DFT results

DFT-r2SCAN run on Ca3Ag4Zn4 in C2/m finished: energy above hull = 47 meV/atom, cohesive energy = 2.38 eV/atom, states at Fermi level = 0.46 per eV per atom, unenhanced Sommerfeld coefficient = 11.9 mJ/(mol K²), density = 5.68 g/cm³
DFT-r2SCAN run on intermetallic Ag3Au3Sn2 in #12 finished: energy above hull = 98 meV/atom, cohesive energy = 3.17 eV/atom, states at Fermi level = 0.29 per eV per atom, unenhanced Sommerfeld coefficient = 5.52 mJ/(mol K²), density = 12.41 g/cm³, formation energy with spin-orbit coupling = 0.006 eV/atom
r2SCAN, harmonic run on CaTi5O11 in Pnma finished: vibrational entropy at 298 K by r2SCAN = 294 J/(mol K), highest phonon at Γ without the LO shift by r2SCAN = 917 cm⁻¹, most imaginary phonon (negative, or 0 if there is none) by r2SCAN = 0 cm⁻¹, lowest optical phonon at Γ (negative if imaginary) by r2SCAN = 66 cm⁻¹, mean phonon frequency by r2SCAN = 383 cm⁻¹, zero-point energy by r2SCAN = 71.2 meV per atom
DFT-r2SCAN run on Ti70Zr22Cu8 metallic glass (remark: a learned potential made the glass) finished: states at Fermi level = 1.2 per eV per atom, bare Sommerfeld coefficient = 3.2 ×10⁻⁴ k_B/K per atom
DFT-r2SCAN run on intermetallic La2Pt3Zn4Ga in #115 finished: energy above hull = 58 meV/atom, cohesive energy = 4.16 eV/atom, states at Fermi level = 0.48 per eV per atom, unenhanced Sommerfeld coefficient = 11.4 mJ/(mol K²), density = 10.27 g/cm³, formation energy with spin-orbit coupling = -0.779 eV/atom
DFT-r2SCAN run on Nb2V5Mo4 in P-1 finished: energy above hull = 72 meV/atom, cohesive energy = 5.39 eV/atom, states at Fermi level = 0.98 per eV per atom, unenhanced Sommerfeld coefficient = 25.4 mJ/(mol K²), density = 8.32 g/cm³
DFT-r2SCAN run on intermetallic Zn2Ga8Al in #12 finished: energy above hull = 102 meV/atom, cohesive energy = 2.56 eV/atom, states at Fermi level = 0.31 per eV per atom, unenhanced Sommerfeld coefficient = 8.1 mJ/(mol K²), density = 5.81 g/cm³
PBEsol+DMFT run on nickel platinum germanide NiPtGe in #216 finished: electronic heat capacity coefficient γ = 5.205 mJ/(mol K²)
r2SCAN, harmonic, at constant volume run on tristrontium tungstate (Sr3WO6) in #14 finished: harmonic heat capacity at 298 K by r2SCAN = 203 J/(mol K)
DFT-r2SCAN run on Ho(SeO3)Cl in #62 finished: vibrational entropy (50 K) = 19.2 J/(mol K), vibrational entropy (100 K) = 54.6 J/(mol K), vibrational entropy (200 K) = 115.2 J/(mol K), vibrational entropy (298 K) = 159.6 J/(mol K), vibrational entropy (600 K) = 251.4 J/(mol K), vibrational entropy (1000 K) = 324.6 J/(mol K)
DFT-r2SCAN run on intermetallic Zr3Rh3Zn2 in #193 finished: energy above hull = 99 meV/atom, cohesive energy = 5.21 eV/atom, states at Fermi level = 0.69 per eV per atom, unenhanced Sommerfeld coefficient = 12.96 mJ/(mol K²), density = 8.66 g/cm³
DFT-r2SCAN run on intermetallic La2Pd2Ga in #127 finished: energy above hull = 44 meV/atom, cohesive energy = 4.61 eV/atom, states at Fermi level = 0.64 per eV per atom, unenhanced Sommerfeld coefficient = 7.60 mJ/(mol K²), density = 7.84 g/cm³
DFT-r2SCAN run on intermetallic LaIr2Ga2 in #139 finished: energy above hull = 0.0 meV/atom, cohesive energy = 5.59 eV/atom, states at Fermi level = 0.41 per eV per atom, unenhanced Sommerfeld coefficient = 4.85 mJ/(mol K²), density = 11.69 g/cm³, formation energy with spin-orbit coupling = -0.804 eV/atom
r2SCAN+DMFT at 600 K with a fixed double counting run on intermetallic Ti4CoNi in #216, double counting: fixed, bands: r2scan, kelvin: 600 finished: magnetic ions' share of the states at the poorer edge of the gap by DMFT, taken as 0 if there is no gap or a wide band sets it = 0.00 %, electronic heat capacity coefficient by DMFT = 23.4 mJ/(mol K²)
DFT-r2SCAN run on titanium iron arsenide Ti3FeAs2 in #115 finished: energy above hull = 45 meV/atom, cohesive energy = 4.88 eV/atom, states at Fermi level = 0.70 per eV per atom, unenhanced Sommerfeld coefficient = 9.90 mJ/(mol K²), density = 6.40 g/cm³
PBEsol+DMFT run on Hf2NbSi2Ge in #65 finished: electronic heat capacity coefficient γ = 6.822 mJ/(mol K²)
PBEsol+DMFT run on L12 niobium trialuminide (NbAl3) finished: electronic heat capacity coefficient γ = 5.520 mJ/(mol K²)
PET-OMAD-S (machine-learned potential) run on rock-salt lanthanum monoselenide (LaSe) in #225 finished: mean linear thermal expansion coefficient at 300 K = 6.950 10⁻⁶/K, mean Grüneisen parameter at 300 K = 1.208, heat capacity at constant pressure at 300 K = 48.84 J/(mol K), entropy at 298.15 K = 85.50 J/(mol K); vs measured: heat capacity = 11.757 cal/(mol K) (298 K), standard entropy = 19.4 cal/(mol K) (298 K)
DFT-r2SCAN run on manganese copper germanide MnCu14Ge in #38 finished: energy above hull = 29 meV/atom, cohesive energy = 3.85 eV/atom, states at Fermi level = 0.32 per eV per atom, unenhanced Sommerfeld coefficient = 12.2 mJ/(mol K²), density = 8.90 g/cm³
PET-OMat, harmonic, at constant volume, on a structure that the potential relaxed and DFT didn't run on zirconium aluminum germanide Zr6AlGe in #8 finished: harmonic heat capacity at 298 K by a learned potential = 189.6 J/(mol K)
r2SCAN, harmonic, at constant volume run on intermetallic Nd3NiGa10 in #47 finished: harmonic heat capacity at 298 K by r2SCAN = 333 J/(mol K)
DFT-r2SCAN run on intermetallic Nb3Cu in #65 finished: lowest optical phonon at the zone centre (negative if imaginary) = 92.39 cm⁻¹, mean linear thermal expansion coefficient at 300 K = 8.361 10⁻⁶/K, mean Grüneisen parameter at 300 K = 1.744, heat capacity at constant pressure at 300 K = 97.96 J/(mol K), entropy at 298.15 K = 134.36 J/(mol K)
DFT-r2SCAN run on intermetallic Cr4MnRh15 in #123 finished: energy above hull = 3 meV/atom, cohesive energy = 5.11 eV/atom, states at Fermi level = 1.06 per eV per atom, unenhanced Sommerfeld coefficient = 49.8 mJ/(mol K²), density = 11.02 g/cm³
DFT-r2SCAN run on hafnium gallium carbide Hf4GaC3 in #194 finished: energy above hull = 0.0 meV/atom, cohesive energy = 7.38 eV/atom, states at Fermi level = 0.15 per eV per atom, unenhanced Sommerfeld coefficient = 2.80 mJ/(mol K²), density = 11.84 g/cm³, formation energy with spin-orbit coupling = -0.990 eV/atom